First-principles data

YAg2ScO4 [P-3m1], holes by HSE06 with spin–orbit coupling -> Seebeck coefficient at 900 K (doping 1e+18 per cm³) 862 μV/K, Seebeck coefficient at 900 K (doping 1e+19 per cm³) 664 μV/K, Seebeck coefficient at 900 K (doping 1e+20 per cm³) 465 μV/K, Seebeck coefficient at 900 K (doping 1e+21 per cm³) 266 μV/K
ordered Ga0.25Al0.75N [P-43m] by r²SCAN -> nearest neighbours (Al–N) 1.89 Å, nearest neighbours (Ga–N) 1.95 Å
amorphous hafnium lanthanum aluminum silicon oxide (Hf0.33La0.3Al0.29Si0.08O1.705) by r2SCAN+rVV10 (remark: a learned potential made the glass; this method failed its lab check; its conductivities tend to be low) -> Allen-Feldman thermal conductivity (100 K) 0.369 W/(m K), Allen-Feldman thermal conductivity (150 K) 0.510 W/(m K), Allen-Feldman thermal conductivity (200 K) 0.614 W/(m K), Allen-Feldman thermal conductivity (250 K) 0.689 W/(m K), Allen-Feldman thermal conductivity (400 K) 0.810 W/(m K), Allen-Feldman thermal conductivity (500 K) 0.847 W/(m K)
InAs1−xSbx (x = 0.3125)–AlxGa1−xSb (x = 0.1875) heterointerface, strained to GaSb (110) by HSE06 with spin–orbit coupling (remark: a layer has next to no gap) -> electron barrier from the first layer into the second 0.915 eV, hole barrier from the first layer into the second -0.154 eV, calculated first layer's gap 0.041 eV, calculated second layer's gap 0.802 eV